Simulation summary

- Cu2ZnSiS2Te2 [Fmm2]: r2SCAN unit cell volume 705.1 Å³, number of formula units Z 4
- Ta2Ga2O2BrCl7 [P1]: r2SCAN+rVV10 volume of the unit cell 324.7 Å³, number of formula units Z 1, volume per atom 23.19 Å³
- MnV2O5 [Cmcm]: r2SCAN+U+rVV10 unit-cell volume 417.0 Å³, number of formula units Z 4
- Co₅Fe₃ [Im3̄m]: r2SCAN cell volume V (Z = 2) 180.8 Å³
- PdRb₂F₃Br [Amm2]: PBEsol conventional cell volume (14 atoms) 314.0 Å³
- Ir₅La [P6/mmm]: PET-OMat-S (machine-learned potential) volume of the conventional unit cell 108.5 Å³, number of atoms in the cell 6
- MoWZn₂N₄ [P6̄m2]: r2SCAN volume of the conventional unit cell 78.84 Å³, number of formula units Z 1
- Na₂K₄PSb [P6̄m2]: PET-OMat-S (machine-learned potential) unit cell volume (8 atoms) 280.3 Å³
- Al₄Ga₂Sb₃As₃ [Cm]: MACE-MPA-0 (machine-learned potential) unit-cell volume (24 atoms) 639.4 Å³
- ZnBaO [Cmcm]: r2SCAN unit cell volume (24 atoms) 492.2 Å³, volume per atom 20.51 Å³
- CeLa₂O₅ [Pnma]: r2SCAN unit cell volume 464.6 Å³, number of formula units Z 4
- germanium carbide (GeC) [P3m1]: PBEsol volume of the unit cell 332.7 Å³, number of atoms in the cell 28, volume per atom 11.88 Å³